First-principles data

DFT-PBEsol run on rhombohedral Pb₂Ge₃ (R3̄m) finished: cell volume (hexagonal axes, Z = 6) = 854.7 Å³
MACE-MPA-0 (machine-learned potential) run on SbGa2AlP4 (P-4m2) finished: cell volume = 181.6 Å³, number of atoms in the cell = 8, volume per atom = 22.70 Å³
DFT (r2SCAN) run on Nb3Sn2B4 (Immm) finished: cell volume = 248.8 Å³, number of formula units Z = 2
DFT (r2SCAN) run on hexagonal Cu₅Al (P6̄2m) finished: cell volume = 71.06 Å³, number of formula units Z = 1
MACE-MPA-0 (machine-learned potential) run on Be2SiGePSbAs2 (P1) finished: cell volume = 324.8 Å³, number of formula units Z = 2
r2SCAN+rVV10 run on monoclinic TaNb₄Sb₂Te₂ (Cm) finished: cell volume (Z = 2) = 387.4 Å³
DFT (r2SCAN) run on tetragonal V₄CrSe₄ (I4/m) finished: cell volume (Z = 2) = 306.9 Å³
DFT (r2SCAN) run on tetragonal TmAgSe₂ (P4̄2₁m) finished: cell volume (8 atoms) = 193.8 Å³
DFT-PBEsol run on orthorhombic V₅P₆ (Cmmm) finished: cell volume = 281.7 Å³, number of formula units Z = 2, volume per atom = 12.80 Å³
DFT-PBEsol run on orthorhombic WMoRu₅Ir (Amm2) finished: cell volume = 222.3 Å³, number of atoms in the cell = 16, volume per atom = 13.90 Å³
GAM run on trigonal Pt₂In₂Sn (P3̄m1) finished: cell volume = 108.0 Å³, number of atoms in the cell = 5
DFT (r2SCAN) run on MgGeTe2 (P4/mmm) finished: cell volume = 105.7 Å³, number of formula units Z = 1
r2SCAN+D3(BJ) run on rhombohedral Hf₃ZrSe₈ (R3̄m) finished: cell volume (hexagonal axes) = 929.6 Å³, number of formula units Z = 3
hybrid DFT (HSE06) run on tetragonal BaCdCuAs₂ (I4̄m2) finished: cell volume = 234.8 Å³, number of formula units Z = 2
r2SCAN+rVV10 run on monoclinic AgHgI₃ (Cc) finished: cell volume (20 atoms) = 746.6 Å³, volume per atom = 37.33 Å³
SevenNet-0+D3(BJ) (machine-learned potential) run on monoclinic YSeO₃F (P2₁/c) finished: cell volume (Z = 4) = 325.7 Å³